First-principles data

crystal & symmetry & theory & bulk modulus in the Reuss approximation at T = 300 K from the r2SCAN meta-GGA [GPa] \\
\hline
GdIrAl2 & Cmcm & r²SCAN, Reuss's bound at 300 K & 91.0 \\